Computed values

## orthorhombic Fr2USe3 (space group Cmcm)
HSE06 hybrid DFT results
theoretical bandgap: 2.51 eV